{"compound": "ZTO glass (Sn:Zn = 55:45)", "method": "r2SCAN+rVV10", "remark": "a learned potential made the glass", "harmonic specific heat at 500 K [kJ/(kg K)]": 0.480, "harmonic specific heat at 600 K [kJ/(kg K)]": 0.494}
{"compound": "Co2(SO4)3", "space_group": "Pbcn", "method": "r2SCAN+U", "E_f [eV atom⁻¹]": -1.38}
{"compound": "Na₂PtO₂", "space_group": "Immm", "system": "(011) surface", "method": "r²SCAN", "valence band maximum below the vacuum level [eV]": 2.23}
{"compound": "ZnCrP₂O₇", "space_group": "P1̄", "method": "r2SCAN+U", "saturation magnetization [T]": 0.38}
{"compound": "Cr₂TiV₂O₁₀", "space_group": "P2₁/m", "system": "temperature: 300", "method": "r2SCAN+U", "four-phonon scattering fraction for heat-carrying modes at room temperature from the Boltzmann transport equation with r2SCAN+U [%]": 3.5, "MFP above which phonons contribute half of κ_L at room temperature from the Boltzmann transport equation with r²SCAN+U [nm]": 71.1}
{"compound": "Ag₃InF₈", "space_group": "P1", "method": "r²SCAN", "energy above the convex hull [meV/atom]": 78, "cohesive energy E_c [eV atom⁻¹]": 3.23, "mass per unit volume [g cm⁻³]": 4.80}
{"compound": "PtB", "space_group": "R3̄m", "system": "(101̄1) surface", "method": "PBEsol", "work function φ [eV]": 5.20}
{"compound": "Sr₄InSi₃", "space_group": "Pmm2", "method": "r²SCAN", "absorptive part of the interband relative permittivity at 0.5 eV": 5.8, "absorptive part of the interband relative permittivity at 0.75 eV": 8.9, "absorptive part of the interband relative permittivity at 1 eV": 9.7, "absorptive part of the interband relative permittivity at 1.25 eV": 7.3, "absorptive part of the interband relative permittivity at 1.5 eV": 9.3, "absorptive part of the interband relative permittivity at 2 eV": 11}
{"compound": "Si₀.₅₆₂₅Ge₀.₄₃₇₅/Si, coherently strained to (001)-oriented Si₀.₇₅Ge₀.₂₅", "method": "HSE06+SOC", "conduction band lineup (Si measured from Si₀.₅₆₂₅Ge₀.₄₃₇₅) [eV]": -0.307, "valence band lineup (Si₀.₅₆₂₅Ge₀.₄₃₇₅ measured from Si) [eV]": 0.333, "computed E_g(Si₀.₅₆₂₅Ge₀.₄₃₇₅) [eV]": 0.936, "computed E_g(Si) [eV]": 0.961}
{"compound": "CaAuZn₁₁", "space_group": "C2/m", "method": "r²SCAN", "C44 [GPa]": 59.9, "C55 [GPa]": 38.1, "C66 [GPa]": 33.6, "C15 [GPa]": 0.5, "C25 [GPa]": 3.9, "C35 [GPa]": 1.7}
{"compound": "YIr3B2", "space_group": "P6/mmm", "method": "PBEsol+SOC", "superconducting energy gap [meV]": 0.71, "spread in the pairing gap Δ [%]": 84, "London penetration length [nm]": 65, "coherence length [nm]": 83, "phonon-enhanced Sommerfeld coefficient [mJ/(K² mol of formula units)]": 8.4, "electronic density of states N(E_F) for both spin directions [per eV per atom]": 0.32}
{"compound": "Si₃N₄ glass", "system": "Ca(Si) center, mean over sites", "method": "r²SCAN", "remark": "the same calculation in HSE06 failed its lab check in oxides; a learned potential made the glass", "acceptor ionization energy (0/−1) [eV]": 0.73, "(−1/−2) CTL above the VBM [eV]": 0.77, "(0/−2) CTL above the VBM [eV]": 0.75}
{"compound": "Pd (111)/Pb-terminated PbTiO₃ (100) stack", "method": "r2SCAN+rVV10", "remark": "this method failed a lab check: a work of adhesion's change between two substrates", "work of separation W_sep [J m⁻²]": 1.12, "work of adhesion (capped at twice the metal surface energy) [J m⁻²]": 1.12, "wetting angle [deg]": 114}
{"compound": "YZn2Ge", "space_group": "P4/mmm", "method": "r²SCAN", "width of the photon-energy range with hyperbolic dispersion [eV]": 0.00, "average interband dielectric loss factor ε″ over the 800–2500 nm band": 27}
{"compound": "K₄Nb₈SiO₁₈(PO₄)₄", "space_group": "P4̄m2", "system": "Nbᵢ center", "method": "r2SCAN with HSE06 band edges", "remark": "By its imaginary polar vibration the perfect crystal would distort at 0 K, and these numbers are for the undistorted form", "unpaired electron number in the q = +5 state": 0.00, "unpaired electron number in the q = +4 state": 1, "unpaired electron number in the q = +3 state": 0.00, "unpaired electron number in the q = +1 state": 0.00}
{"compound": "Au on GaAs(110)", "method": "r2SCAN with HSE06 band edges", "remark": "this method failed a lab check: a barrier's change between two contacts on one III–V crystal; this method failed a lab check: a barrier's change between two nitrides or other such compounds on Si or Ge", "n-SBH [eV]": 0.82, "p-SBH [eV]": 0.41, "observed": "Au on GaAs: Schottky barrier for electrons = 0.9 eV (thick diode, I-V), Schottky barrier for holes = 0.48 eV (300 K, vacuum cleaved, C-V)"}
{"compound": "W₂N₃Br₃", "space_group": "Pm", "system": "on the lattice of W2N3I3", "method": "rev-vdW-DF2", "D(E) averaged from about 0.2 eV below to about 0.2 eV above E_F [states/eV per atom]": 0.517}
{"compound": "AgMgGaSe₃", "space_group": "Cm", "method": "HSE06", "lowest antisite pair formation energy [eV]": 0.13}
{"compound": "Pb₃SnTe₄", "space_group": "P4/mmm", "method": "LDA", "remark": "doubtful: it includes the strain energy of another functional's geometry", "E_f [eV atom⁻¹]": -0.31}
{"compound": "Mg₈Rh₂Ag", "space_group": "C2/m", "method": "r²SCAN", "shear modulus [GPa]": 24.9, "E-modulus [GPa]": 65.9, "Poisson's ratio": 0.32, "mass per unit volume [g cm⁻³]": 4.21, "K [GPa]": 58.9, "Ranganathan–Ostoja-Starzewski anisotropy index": 6.2}
{"compound": "C₁₀H₂N₄O₈Pb₃", "space_group": "C2/c", "method": "r2SCAN+rVV10", "shortest C–H distance [Å]": 1.08, "shortest C–O distance [Å]": 1.24, "shortest C–N distance [Å]": 1.33, "shortest Pb–N distance [Å]": 2.36, "shortest Pb–O distance [Å]": 2.43}
{"compound": "UWB₄", "space_group": "Pbam", "method": "r²SCAN", "C11 [GPa]": 497, "C12 [GPa]": 66.1, "C13 [GPa]": 153, "C22 [GPa]": 520, "C23 [GPa]": 157, "C33 [GPa]": 406}
{"compound": "Ba2MgSnS5", "space_group": "Cmc21", "method": "r2SCAN+rVV10 shifted to the HSE06 gap", "static refractive index n(0)": 2.33, "high-frequency relative permittivity": 5.44, "index of refraction at 589 nm": 2.48, "long-wavelength birefringence": 0.094, "double refraction for 589 nm light": 0.277, "lowest photon energy with direct absorption coefficient α_dir ≥ 1 μm⁻¹ [eV]": 1.49}
{"compound": "Ni₃Cu₄Zn₂", "space_group": "C2/m", "method": "r²SCAN", "remark": "metallic, and in good metals electrons carry most of the heat", "Pugh's ductility index (B/G)": 2.86, "P-wave velocity V_P [km/s]": 5.27, "S-wave velocity V_S [km/s]": 2.57, "average acoustic velocity [km/s]": 2.89, "Debye temperature [K]": 383, "κ_ph,min [W m-1 K-1]": 1.1}